GFN1-xTB (tight binding) gives Al3P2As (P3m1) a unit cell volume of 128.7 Å³, a number of atoms in the cell of 6 and a volume per atom of 21.45 Å³.

PBE predicts that Sc<sub>2</sub>TiNi<sub>2</sub>Si<sub>3</sub> (No. 63) has a unit-cell volume of 484.5 Å³ and a number of atoms in the cell of 32.

r2SCAN gives CuHg<sub>2</sub>InS<sub>4</sub> (No. 31) a conventional cell volume (Z = 2) of 375.4 Å³.

r2SCAN+rVV10 gives LiCo<sub>2</sub>O<sub>4</sub> spinel a unit cell volume (Z = 8) of 492.8 Å³.

PBE+D3(BJ) predicts that Ti<sub>3</sub>Se<sub>4</sub>Te<sub>2</sub> (No. 164) has a unit-cell volume of 197.7 Å³ and a number of formula units Z of 1.

PBE predicts that Sc<sub>4</sub>HfZrSi<sub>2</sub>O<sub>14</sub> (No. 8) has a conventional cell volume of 587.9 Å³ and a number of atoms in the cell of 44.

PET-OMAD-S+D3(BJ) (machine-learned potential) predicts that sulvanite-type Cu<sub>3</sub>TaS<sub>4</sub> (No. 215) has a volume of the conventional unit cell (Z = 1) of 151.0 Å³.

r2SCAN gives Cu<sub>3</sub>SbTe<sub>4</sub> (No. 215) a unit cell volume of 222.6 Å³ and a number of formula units Z of 1.

r2SCAN predicts that Sr2AuSn (Amm2) has a cell volume V of 262.4 Å³ and a number of atoms in the cell of 8.

PBE predicts that zinc blende GaN (No. 216) has a conventional cell volume (8 atoms) of 97.28 Å³.

PBEsol predicts that LaPd<sub>2</sub>Ge<sub>2</sub> (No. 139) has a conventional cell volume of 189.8 Å³, a number of formula units Z of 2 and a volume per atom of 18.98 Å³.

r2SCAN+U gives Ca2Co3O8 (P-1) a cell volume (13 atoms) of 144.2 Å³.